First-principles data

1. C4H5LiO2(40-1) slab (#15), top layer H (out of H2C), then HC (out of H2C) and LiH2C2O: r2SCAN+rVV10 outward relaxation of surface H atoms relative to the slab center 0.08 Å
2. SbSe3Te(110) slab (#11), top layer a half-occupied layer of Sb, then Te: r2SCAN+rVV10 outward relaxation of surface Sb atoms relative to the slab center -0.30 Å
3. NdRh2Ge2 (I4/mmm), (001) surface, ending in half a plane of Nd over Ge: DFT-r2SCAN outward relaxation of surface Nd atoms relative to the slab center -0.47 Å
4. Ga2PtTi3(100) slab (#123), top layer a half-occupied layer of PtGa2, then 3 Ti: DFT-r2SCAN outward relaxation of surface Ga atoms relative to the slab center -0.09 Å, outward relaxation of surface Pt atoms relative to the slab center 0.20 Å
5. Y2AuAl6Si4 (R-3m), (10-11) surface, ending in Y over Al: DFT-r2SCAN outward relaxation of surface Y atoms relative to the slab center -0.34 Å
6. Au2Ba5In(001) slab (#140), top layer a half-occupied layer of In, then 2 Ba: DFT-r2SCAN outward relaxation of surface In atoms relative to the slab center -0.53 Å
7. spinel Fe2MnO4(110) slab (#227), top layer a half-occupied layer of Fe, then O: r2SCAN+U outward relaxation of surface Fe atoms relative to the slab center -0.41 Å
8. rock-salt HgTe (Fm-3m), (100) surface, ending in HgTe over HgTe: r2SCAN+rVV10 outward relaxation of surface Hg atoms relative to the slab center -0.06 Å, outward relaxation of surface Te atoms relative to the slab center 0.10 Å
9. Sr2CrN3 (P-1), (010) surface, ending in Sr over N: DFT-r2SCAN (remark: The ionisation energy lies outside the usual range, so it may be wrong) outward relaxation of surface Sr atoms relative to the slab center -0.21 Å
10. CaCu2Si2(101) slab (#139), top layer a half-occupied layer of Ca, then Cu: DFT-r2SCAN outward relaxation of surface Ca atoms relative to the slab center -0.19 Å
11. CHKN2(010) slab (#19), top layer H, then H and CN2: r2SCAN+rVV10 outward relaxation of surface H atoms relative to the slab center 0.84 Å
12. P2Ru2Y(103) slab (#139), top layer Ru, then P: DFT-r2SCAN outward relaxation of surface Ru atoms relative to the slab center -0.21 Å
13. BaO5Se2(010) slab (#14), top layer O, then Ba: DFT-r2SCAN outward relaxation of surface O atoms relative to the slab center 0.28 Å
14. Cl7KMo2O2(110) slab (#15), top layer O (out of OCl), then Cl (out of OCl) and Mo: r2SCAN+U+rVV10 outward relaxation of surface O atoms relative to the slab center 0.03 Å
15. BiGaPd2Zr2(001) slab (#122), top layer a half-occupied layer of Pd, then Zr: DFT-r2SCAN outward relaxation of surface Pd atoms relative to the slab center -0.34 Å
16. T2-B2Mo5Si(001) slab, top layer a half-occupied layer of Si, then 2 Mo: DFT-r2SCAN outward relaxation of surface Si atoms relative to the slab center -0.03 Å